Ir3B [P63/mmc]
functional: r²SCAN
volume of the unit cell (Z = 2): 99.36 Å³